First-principles data

At the r²SCAN level, Ti2Pt2Zn [P4/mbm] shows a bare Drude plasma energy of 3.86 eV, a smallest principal Drude plasma energy ħω_p of 2.64 eV, a lowest bulk plasmon energy of 12.78 eV, a plasmonic quality factor −ε1/ε2 at 633 nm of 0.15, a solar absorptance at zero transmittance of 40 % and a fraction of daylight transmitted by a 10-nm-thick film of 20 %.
At the r²SCAN level, Yb2Pt2Pb [P4/mbm] shows a bare Drude plasma energy of 3.23 eV, a smallest principal Drude plasma energy ħω_p of 3.09 eV, a lowest bulk plasmon energy of 13.68 eV, a plasmonic quality factor −ε1/ε2 at 633 nm of 0.22, a solar absorptance at zero transmittance of 37 % and a fraction of daylight transmitted by a 10-nm-thick film of 26 %.